* TaNbIn [I4mm]: r2SCAN meta-GGA average interband contribution to Im(ε) in the 800–2500 nm range 27
* Mn4Nb3Ta [P4/mmm]: r2SCAN meta-GGA average interband contribution to Im(ε) in the 800–2500 nm range 15
* Zn4Ba3Ge4 [Immm]: r2SCAN meta-GGA average interband contribution to Im(ε) in the 800–2500 nm range 15
* Ir12Mg2Si7 [P-6]: r2SCAN meta-GGA average interband contribution to Im(ε) in the 800–2500 nm range 36
* Ti4PSe5 [C2/m]: r2SCAN meta-GGA average interband contribution to Im(ε) in the 800–2500 nm range 22
* Ca3Zn2Sb4 [C2/m]: r2SCAN+rVV10 average interband contribution to Im(ε) in the 800–2500 nm range 3.0
* Ni5Si2P3 [Pbca]: r2SCAN meta-GGA average interband contribution to Im(ε) in the 800–2500 nm range 40
* Ag5Cu [C2/m]: r2SCAN meta-GGA average interband contribution to Im(ε) in the 800–2500 nm range 3.7